V<sub>Sr</sub> in Sr<sub>2</sub>TeF<sub>2</sub> (space group I4/mmm, No. 139) was studied in r2SCAN with HSE06 band edges (remark: further charges may be stable), where its zero-phonon line (ZPL) for electron capture at q = -1 equals 2.30 eV. Within r2SCAN+U, KMg<sub>2</sub>FeAlSi<sub>3</sub>O<sub>12</sub> (space group P1, No. 1) is found to have a principal EFG component V<sub>zz</sub> at the Al site of 0.99 ×10²¹ V/m², a quadrupole asymmetry parameter for aluminum of 0.43, an Al quadrupolar coupling magnitude of 3.50 MHz and a highest-frequency Al NQR line of 1.02 MHz. Sr<sub>3</sub>AlHO<sub>4</sub> (101) (space group I4/mcm, No. 140) (a half layer of HO<sub>2</sub> termination above Sr, O, SrAl, O, Sr, HO<sub>2</sub> and Sr, from the bulk band edges) was studied in DFT (r2SCAN), where its surface ionization potential equals 5.3 eV. Within r2SCAN+rVV10, C14H19N3O3 (space group P-1) is found to have a ΔE<sub>hull</sub> of 152 meV/atom, a cohesive energy of 4.74 eV per atom and a density of 1.38 g/cc. GaP/Al0.125Ga0.875As0.25P0.75 on GaP(001) was studied in HSE06+SOC, where its CBO (Al<sub>0.125</sub>Ga<sub>0.875</sub>As<sub>0.25</sub>P<sub>0.75</sub> relative to GaP) equals -0.070 eV, its VBO (GaP relative to Al<sub>0.125</sub>Ga<sub>0.875</sub>As<sub>0.25</sub>P<sub>0.75</sub>) equals -0.144 eV, its computed band gap of GaP equals 2.218 eV and its computed band gap of Al<sub>0.125</sub>Ga<sub>0.875</sub>As<sub>0.25</sub>P<sub>0.75</sub> equals 2.004 eV. Within r2SCAN+rVV10, PbSe (space group Cm, No. 8) is found to have a 11 component of the elastic stiffness tensor in Voigt notation of 53.1 GPa, a 12 component of the elastic stiffness tensor in Voigt notation of 8.2 GPa, a 13 component of the elastic stiffness tensor in Voigt notation of 16.8 GPa, a 22 component of the elastic stiffness tensor in Voigt notation of 61.7 GPa, a 23 component of the elastic stiffness tensor in Voigt notation of 36.0 GPa and a 33 component of the elastic stiffness tensor in Voigt notation of 49.6 GPa. Within DFT (PBEsol), Mo<sub>2</sub>N (space group P6<sub>3</sub>/mmc, No. 194) is found to have a ρλ along the c-axis of 5.702 10⁻¹⁶ Ω m². LaCu<sub>2</sub>Al (space group R-3m, No. 166) was studied in DFT (r2SCAN), where its Al 3p electron count per atom (filled states) equals 2.7 and its occupied Al 3p band centre relative to E<sub>F</sub> equals -2.52 eV.